DFT results

## BiCdO3 (P21/c)
r2SCAN+D4 results
total spin moment: 0.00 μB per formula unit

## Ca3MgTe4 (I4/mmm)
r2SCAN results
total spin moment: 0.00 μB per formula unit

## EuNbO3 (Pm-3m)
r2SCAN results
total spin moment: 6.95 μB per formula unit

## Ba2Rh12Sb7 (P-6)
r2SCAN results
total spin moment: 0.00 μB per formula unit